DFT results

r²SCAN run on Sr2Ga3Sn (space group Fmmm) finished: shear modulus = 37.4 GPa, Young's modulus = 88.6 GPa, Poisson ratio = 0.18, density = 5.12 g/cm³, hydrostatic bulk modulus = 44.5 GPa, universal anisotropy index = 0.57
r2SCAN+rVV10 run on Ca2RhGa (space group R3m) finished: shear modulus = 10.2 GPa, Young's modulus = 27.8 GPa, Poisson ratio = 0.36, density = 3.74 g/cm³, hydrostatic bulk modulus = 27.5 GPa, universal anisotropy index = 2.1
r2SCAN+rVV10 run on BaSrRhCu (space group R3m) finished: shear modulus = 9.7 GPa, Young's modulus = 25.8 GPa, Poisson ratio = 0.33, density = 5.02 g/cm³, hydrostatic bulk modulus = 23.0 GPa, universal anisotropy index = 6.5
r²SCAN run on Hf3CoAl3Si2 (space group P-62m) finished: shear modulus = 84.6 GPa, Young's modulus = 212 GPa, Poisson ratio = 0.25, density = 8.45 g/cm³, hydrostatic bulk modulus = 143 GPa, universal anisotropy index = 0.48